Mo₃TlSe₃ (P6₃/m, no. 176) by r²SCAN → bare conduction-electron plasma energy E_p 1.71 eV, minimum Drude plasma frequency over polarization directions 0.14 eV, position of the lowest plasmon resonance 0.72 eV, interband absorption onset energy 1.86 eV, optical transparency window width ΔE above the plasmon 1.13 eV, solar absorptivity of the opaque material 61 %
CoNi2ZnN (P4/mmm) by r²SCAN → bare conduction-electron plasma energy E_p 3.10 eV, minimum Drude plasma frequency over polarization directions 2.95 eV, position of the lowest plasmon resonance 11.79 eV, solar absorptivity of the opaque material 52 %, luminous transmittance of a 10 nm thick film 37 %, width of the hyperbolic region 0.00 eV
AgRhLa₂ (R3m, no. 160) by r²SCAN → bare conduction-electron plasma energy E_p 2.56 eV, minimum Drude plasma frequency over polarization directions 2.34 eV, position of the lowest plasmon resonance 10.57 eV, solar absorptivity of the opaque material 46 %, luminous transmittance of a 10 nm thick film 28 %, width of the hyperbolic region 0.00 eV
Pd2AgGe4 (R-3m) by r²SCAN → bare conduction-electron plasma energy E_p 6.03 eV, minimum Drude plasma frequency over polarization directions 4.88 eV, position of the lowest plasmon resonance 16.12 eV, −Re(ε)/Im(ε) at a wavelength of 633 nm 0.59, solar absorptivity of the opaque material 29 %, luminous transmittance of a 10 nm thick film 22 %
ZnY₂ (I4/mmm, no. 139) by r²SCAN → bare conduction-electron plasma energy E_p 2.59 eV, position of the lowest plasmon resonance 12.61 eV, −Re(ε)/Im(ε) at a wavelength of 633 nm 0.11, solar absorptivity of the opaque material 45 %, luminous transmittance of a 10 nm thick film 32 %, interband ε_2 averaged over 800–2500 nm 34
Ga₂IrSc (P2₁/m, no. 11) by r²SCAN → bare conduction-electron plasma energy E_p 4.85 eV, minimum Drude plasma frequency over polarization directions 4.45 eV, position of the lowest plasmon resonance 16.23 eV, −Re(ε)/Im(ε) at a wavelength of 633 nm 0.27, solar absorptivity of the opaque material 42 %, luminous transmittance of a 10 nm thick film 32 %
NiSc (Pnma, no. 62) by r²SCAN → bare conduction-electron plasma energy E_p 3.76 eV, minimum Drude plasma frequency over polarization directions 2.91 eV, position of the lowest plasmon resonance 14.17 eV, −Re(ε)/Im(ε) at a wavelength of 633 nm 0.26, solar absorptivity of the opaque material 40 %, luminous transmittance of a 10 nm thick film 27 %
orthorhombic SnAg₃ by r²SCAN → bare conduction-electron plasma energy E_p 6.59 eV, minimum Drude plasma frequency over polarization directions 6.17 eV, −Re(ε)/Im(ε) at a wavelength of 633 nm 0.23, solar absorptivity of the opaque material 30 %, luminous transmittance of a 10 nm thick film 18 %, interband ε_2 averaged over 800–2500 nm 25
Zn₇Ir₂Ba₃ (I4/mmm, no. 139) by r²SCAN → bare conduction-electron plasma energy E_p 2.10 eV, minimum Drude plasma frequency over polarization directions 1.81 eV, position of the lowest plasmon resonance 10.37 eV, solar absorptivity of the opaque material 59 %, luminous transmittance of a 10 nm thick film 48 %, width of the hyperbolic region 0.00 eV
Cd₃Ag₃Y₂ (R3m, no. 160) by r²SCAN → bare conduction-electron plasma energy E_p 4.43 eV, minimum Drude plasma frequency over polarization directions 4.36 eV, position of the lowest plasmon resonance 10.62 eV, −Re(ε)/Im(ε) at a wavelength of 633 nm 0.80, solar absorptivity of the opaque material 39 %, luminous transmittance of a 10 nm thick film 45 %
Ti3MnCo4 (R-3m) by r²SCAN → bare conduction-electron plasma energy E_p 3.08 eV, position of the lowest plasmon resonance 15.85 eV, solar absorptivity of the opaque material 47 %, luminous transmittance of a 10 nm thick film 15 %, width of the hyperbolic region 0.00 eV, interband ε_2 averaged over 800–2500 nm 24
NbTiCu₆Te₈ (P-4m2, no. 115) by r²SCAN+rVV10 → bare conduction-electron plasma energy E_p 1.69 eV, position of the lowest plasmon resonance 15.76 eV, solar absorptivity of the opaque material 66 %, luminous transmittance of a 10 nm thick film 30 %, width of the hyperbolic region 0.00 eV, interband ε_2 averaged over 800–2500 nm 1.3
Pd₂RhCaB (P4/mmm, no. 123) by r²SCAN → bare conduction-electron plasma energy E_p 2.70 eV, minimum Drude plasma frequency over polarization directions 2.52 eV, position of the lowest plasmon resonance 13.27 eV, interband absorption onset energy 0.42 eV, −Re(ε)/Im(ε) at a wavelength of 633 nm 0.02, solar absorptivity of the opaque material 43 %
CuPt₂Sr₂ (Immm, no. 71) by r²SCAN → bare conduction-electron plasma energy E_p 4.17 eV, minimum Drude plasma frequency over polarization directions 3.25 eV, position of the lowest plasmon resonance 7.18 eV, −Re(ε)/Im(ε) at a wavelength of 633 nm 0.07, solar absorptivity of the opaque material 50 %, luminous transmittance of a 10 nm thick film 41 %
BaMnGa3 (Pm-3m) by r²SCAN → bare conduction-electron plasma energy E_p 1.51 eV, position of the lowest plasmon resonance 12.09 eV, solar absorptivity of the opaque material 50 %, luminous transmittance of a 10 nm thick film 24 %, interband ε_2 averaged over 800–2500 nm 24
NP-SnPdLa by r²SCAN → bare conduction-electron plasma energy E_p 2.82 eV, minimum Drude plasma frequency over polarization directions 2.64 eV, position of the lowest plasmon resonance 12.45 eV, solar absorptivity of the opaque material 50 %, luminous transmittance of a 10 nm thick film 28 %, width of the hyperbolic region 0.00 eV
AlInZr₄ (C2/m, no. 12) by r²SCAN → bare conduction-electron plasma energy E_p 3.53 eV, minimum Drude plasma frequency over polarization directions 2.54 eV, position of the lowest plasmon resonance 15.41 eV, solar absorptivity of the opaque material 42 %, luminous transmittance of a 10 nm thick film 23 %, width of the hyperbolic region 0.00 eV
SnCu₂Ca (P6₃/mmc, no. 194) by r²SCAN → bare conduction-electron plasma energy E_p 5.22 eV, minimum Drude plasma frequency over polarization directions 3.19 eV, position of the lowest plasmon resonance 12.21 eV, −Re(ε)/Im(ε) at a wavelength of 633 nm 0.44, solar absorptivity of the opaque material 42 %, luminous transmittance of a 10 nm thick film 41 %
Bi₂Sr₄N (Cmmm, no. 65) by r²SCAN+rVV10 → bare conduction-electron plasma energy E_p 2.27 eV, minimum Drude plasma frequency over polarization directions 1.63 eV, position of the lowest plasmon resonance 9.78 eV, solar absorptivity of the opaque material 69 %, luminous transmittance of a 10 nm thick film 62 %, width of the hyperbolic region 0.17 eV
SnCu₃SeS₃ (Cm, no. 8) by r²SCAN → bare conduction-electron plasma energy E_p 2.90 eV, minimum Drude plasma frequency over polarization directions 2.83 eV, position of the lowest plasmon resonance 1.24 eV, optical transparency window width ΔE above the plasmon 0.00 eV, solar absorptivity of the opaque material 69 %, luminous transmittance of a 10 nm thick film 64 %
PtRuScY (P4mm, no. 99) by r²SCAN → bare conduction-electron plasma energy E_p 3.92 eV, minimum Drude plasma frequency over polarization directions 3.25 eV, position of the lowest plasmon resonance 11.85 eV, −Re(ε)/Im(ε) at a wavelength of 633 nm 0.41, solar absorptivity of the opaque material 39 %, luminous transmittance of a 10 nm thick film 32 %
PdZr₆As₂ (P-62m, no. 189) by r²SCAN → bare conduction-electron plasma energy E_p 3.26 eV, minimum Drude plasma frequency over polarization directions 2.33 eV, position of the lowest plasmon resonance 17.46 eV, solar absorptivity of the opaque material 42 %, luminous transmittance of a 10 nm thick film 22 %, width of the hyperbolic region 0.00 eV
CuPd₅Fe₄ (P4/mmm, no. 123) by r²SCAN → bare conduction-electron plasma energy E_p 6.36 eV, minimum Drude plasma frequency over polarization directions 5.99 eV, −Re(ε)/Im(ε) at a wavelength of 633 nm 0.28, solar absorptivity of the opaque material 34 %, luminous transmittance of a 10 nm thick film 21 %, width of the hyperbolic region 0.00 eV
Bi₂Sc₄SbAs (P2/m, no. 10) by r²SCAN+rVV10 → bare conduction-electron plasma energy E_p 2.54 eV, minimum Drude plasma frequency over polarization directions 2.40 eV, position of the lowest plasmon resonance 15.81 eV, solar absorptivity of the opaque material 55 %, luminous transmittance of a 10 nm thick film 30 %, width of the hyperbolic region 0.00 eV
MnW₅ (Cmmm, no. 65) by r²SCAN → bare conduction-electron plasma energy E_p 5.27 eV, minimum Drude plasma frequency over polarization directions 4.80 eV, −Re(ε)/Im(ε) at a wavelength of 633 nm 0.16, solar absorptivity of the opaque material 36 %, luminous transmittance of a 10 nm thick film 18 %, width of the hyperbolic region 0.00 eV
Cu₄La₃P₄F₂ (I4/mmm, no. 139) by r²SCAN → bare conduction-electron plasma energy E_p 1.98 eV, minimum Drude plasma frequency over polarization directions 0.35 eV, position of the lowest plasmon resonance 14.69 eV, solar absorptivity of the opaque material 58 %, luminous transmittance of a 10 nm thick film 31 %, width of the hyperbolic region 0.00 eV
Sr2Ir3 (Cmce) by r²SCAN → bare conduction-electron plasma energy E_p 3.83 eV, minimum Drude plasma frequency over polarization directions 0.71 eV, position of the lowest plasmon resonance 9.49 eV, −Re(ε)/Im(ε) at a wavelength of 633 nm 0.02, solar absorptivity of the opaque material 46 %, luminous transmittance of a 10 nm thick film 28 %
HfNiRhSn (F-43m) by r²SCAN → bare conduction-electron plasma energy E_p 3.73 eV, position of the lowest plasmon resonance 14.67 eV, solar absorptivity of the opaque material 52 %, luminous transmittance of a 10 nm thick film 27 %, interband ε_2 averaged over 800–2500 nm 22
Cu3Au2Al (Cmmm) by r²SCAN → bare conduction-electron plasma energy E_p 7.09 eV, minimum Drude plasma frequency over polarization directions 6.78 eV, −Re(ε)/Im(ε) at a wavelength of 633 nm 2.4, solar absorptivity of the opaque material 23 %, luminous transmittance of a 10 nm thick film 45 %, width of the hyperbolic region 0.00 eV
AlZn₂Nb₂ (Cmmm, no. 65) by r²SCAN → bare conduction-electron plasma energy E_p 3.69 eV, minimum Drude plasma frequency over polarization directions 3.50 eV, position of the lowest plasmon resonance 17.19 eV, solar absorptivity of the opaque material 44 %, luminous transmittance of a 10 nm thick film 20 %, width of the hyperbolic region 0.00 eV
BiPd₁₅Y₄ (P4/mmm, no. 123) by r²SCAN → bare conduction-electron plasma energy E_p 3.34 eV, minimum Drude plasma frequency over polarization directions 2.80 eV, position of the lowest plasmon resonance 9.43 eV, solar absorptivity of the opaque material 48 %, luminous transmittance of a 10 nm thick film 20 %, width of the hyperbolic region 0.00 eV
Mg2Pt8As (P4/mmm) by r²SCAN → bare conduction-electron plasma energy E_p 4.61 eV, minimum Drude plasma frequency over polarization directions 4.16 eV, position of the lowest plasmon resonance 19.74 eV, −Re(ε)/Im(ε) at a wavelength of 633 nm 0.38, solar absorptivity of the opaque material 34 %, luminous transmittance of a 10 nm thick film 15 %